{"formula": "CaPd6In6", "sg": "Immm", "xc": "r²SCAN", "ρλ along the worst axis [×10⁻¹⁶ Ω m²]": 19.7}
{"formula": "monoclinic Pr2Cu2Cd", "sg": "C2/m", "xc": "r²SCAN", "ρλ along the worst axis [×10⁻¹⁶ Ω m²]": 17.7}
{"formula": "rhombohedral Yb3Ag2Al7", "sg": "R-3m", "xc": "r²SCAN", "ρλ along the worst axis [×10⁻¹⁶ Ω m²]": 29.1}
{"formula": "monoclinic Ca3Au7Ge4", "sg": "C2/m", "xc": "r²SCAN", "ρλ along the worst axis [×10⁻¹⁶ Ω m²]": 39.4}
{"formula": "SrRh2InSn", "sg": "P4/nmm", "xc": "r²SCAN", "ρλ along the worst axis [×10⁻¹⁶ Ω m²]": 24.7}
{"formula": "orthorhombic LaY4S5", "sg": "Immm", "xc": "r²SCAN", "ρλ along the worst axis [×10⁻¹⁶ Ω m²]": 14.2}
{"formula": "monoclinic Sr3CaIr2O9", "sg": "P2_1/c", "xc": "r²SCAN", "ρλ along the worst axis [×10⁻¹⁶ Ω m²]": 251, "spin polarization of the current [%]": -100}
{"formula": "tetragonal HfZrRh", "sg": "P4/mmm", "xc": "r²SCAN", "ρλ along the worst axis [×10⁻¹⁶ Ω m²]": 17.2}